Simulation summary

trigonal Ag₃Bi₂SbO₆ (P-3m1, no. 164)
functional: SevenNet-l3i5 (machine-learned potential)
unit cell volume (12 atoms): 190.0 Å³
volume per atom: 15.84 Å³

trigonal Sc₅GeTa₁₈S₃₆ (P312, no. 149)
functional: r2SCAN+rVV10
conventional cell volume (Z = 1): 1120 Å³

trigonal Cd₂SeTe (P3m1, no. 156)
functional: SevenNet-0 (machine-learned potential)
volume of the unit cell (4 atoms): 132.5 Å³

KLaGeSe4 (P21)
functional: r2SCAN
unit-cell volume (14 atoms): 427.6 Å³

hexagonal CaRh₃Ga₂ (P6/mmm, no. 191)
functional: PET-OMAD-S (machine-learned potential)
volume of the conventional unit cell: 100.5 Å³
number of formula units Z: 1

cubic Hf₃ZrC₄ (Pm-3m, no. 221)
functional: MS-PBEl
cell volume (8 atoms): 100.6 Å³

orthorhombic Sn₂SiGeO₈ (Immm, no. 71)
functional: PBEsol
conventional cell volume: 248.7 Å³
number of formula units Z: 2

orthorhombic Fr₂TlIn₃Cl₆ (Amm2, no. 38)
functional: r2SCAN+SOC
remark: doubtful: the cells may differ in a second way, such as a distortion that only some of them made, so their differences needn't come from the stated change
volume of the unit cell (24 atoms): 897.3 Å³
volume per atom: 37.39 Å³

hexagonal YPt₄Ga (P6/mmm, no. 191)
functional: r2SCAN
volume of the unit cell: 214.3 Å³
number of formula units Z: 2

rhombohedral In₄HfSe₂S₆ (R3m, no. 160)
functional: r2SCAN+rVV10
unit cell volume (hexagonal axes): 939.9 Å³
number of formula units Z: 3

tetragonal FeCu (P4/mmm, no. 123)
functional: PBEsol
unit-cell volume: 22.59 Å³
number of formula units Z: 1
volume per atom: 11.30 Å³

rhombohedral Tl₃Ce₃HfS₈ (R-3m, no. 166)
functional: r2SCAN+rVV10
unit cell volume (hexagonal axes, Z = 3): 1288 Å³

Mn3GaN (Pm-3m)
functional: r2SCAN
unit cell volume: 63.47 Å³
number of atoms in the cell: 5
volume per atom: 12.69 Å³

monoclinic KCu₃Se₂ (C2/m, no. 12)
functional: r2SCAN+rVV10
cell volume: 472.6 Å³
number of atoms in the cell: 24

tetragonal MgZnGeS₄ (I-4, no. 82)
functional: r2SCAN
unit cell volume (14 atoms): 305.1 Å³

rhombohedral Pb₂Cd₂S₃Se (R-3m, no. 166)
functional: HSE06
unit cell volume (hexagonal axes): 572.8 Å³
number of formula units Z: 3

cubic Ti₆IrGa (Pm-3, no. 200)
functional: PBEsol
cell volume V: 123.4 Å³
number of formula units Z: 1

AlGaP2 (R3m)
functional: RPBE
volume of the unit cell (hexagonal axes): 258.0 Å³
number of formula units Z: 3

trigonal Sb₇Te (P3m1, no. 156)
functional: LDA
volume of the conventional unit cell (Z = 1): 241.0 Å³

orthorhombic Sr₆GaSi₂ (Immm, no. 71)
functional: r2SCAN
conventional cell volume: 1287 Å³
number of atoms in the cell: 36

trigonal V₂Os (P-3m1, no. 164)
functional: r2SCAN
unit-cell volume: 80.04 Å³
number of formula units Z: 2

zinc-blende GaP (F-43m)
functional: PBE+D3
unit cell volume (8 atoms): 164.9 Å³

InVO3 (P63mc)
functional: r2SCAN+U
cell volume V: 118.9 Å³
number of atoms in the cell: 10

Na4AuCl3 (Pm-3m)
functional: r2SCAN
cell volume (8 atoms): 186.7 Å³
volume per atom: 23.34 Å³